According to r²SCAN, SrSnTa2O7 (space group I-4m2) has a volume of the conventional unit cell of 327.1 Å³ and a number of atoms in the cell of 22.